Calculated properties

With r2SCAN meta-GGA, we obtain for La2GaAl2Si (space group P-6m2) a wavelength (dip in reflectance) of 560 nm and a reflectance (dip in reflectance) of 48 %.

With r2SCAN+rVV10, we obtain for HgBiAs (space group R3m) a wavelength (dip in reflectance) of 410 nm and a reflectance (dip in reflectance) of 55 %.

With r2SCAN meta-GGA, we obtain for Ca3Ni2Sn4 (space group C2/m) a wavelength (dip in reflectance) of 530 nm and a reflectance (dip in reflectance) of 42 %.

With r2SCAN meta-GGA, we obtain for HfRh (space group Immm) a wavelength (dip in reflectance) of 420 nm and a reflectance (dip in reflectance) of 39 %.